First-principles data

Compound & Symmetry & Functional & Remark & Total magnetic moment per formula unit [μB] \\
\hline
NbMo2ReS8 & P-6m2 & DFT-PBEsol & - & 0.35 \\
delafossite CuCoO2 & - & r²SCAN+U+rVV10 & - & 0.00 \\
Ti4MoCu3 & P4/mmm & PBEsol+SOC & other calculations of this phase find no net moment & 1.69 \\
VPdTe4 & Cm & optB86b-vdW & other calculations of this phase find no net moment & 0.94 \\
manganese carbodiimide (MnCN2) & P63/mmc & DFT-HSE06 & - & 0.00 \\
MoGaOI4 & C2 & LC-ωPBE & another spin order may be lower & 1.00 \\
V4MnFe3 & P4/mmm & DFT-r2SCAN & - & 2.65 \\
Y2CoAl4Ge2 & I4/mmm & DFT-r2SCAN & - & 0.00 \\
LaYCu4O8 & I-4 & BLYP & doubtful: the run may have ended in a false, metastable or unconverged electronic or spin state & 0.00 \\
K3Li2CuF8 & P-3m1 & DFT-r2SCAN & - & 0.00 \\
Hf3Cr2In3 & Immm & DFT-r2SCAN & not the ground state & 5.78 \\
CaNiIrGe2 & I-4m2 & DFT-r2SCAN & - & 0.49 \\
Fe4O5 & Cmcm & DFT-r2SCAN & not the ground state & 18.0 \\
Cu2CdI4 & I-42m & r²SCAN+rVV10 & - & 0.00 \\
iron(II) pyrophosphate (Fe2P2O7) & C2/m & DFT (LDA) & other calculations of this phase find no net moment & 8.00 \\
LuCo2Be2 & I4/mmm & DFT-PBE & - & 0.00 \\